DFT results

At the r2SCAN level, Y₅Pt₂Bi (I4/mcm) shows a bandgap calculated with spin–orbit coupling (SOC) of 0.00 eV.
At the r2SCAN level, Pd5Bi4 (C2/m) shows a bandgap calculated with spin–orbit coupling (SOC) of 0.00 eV.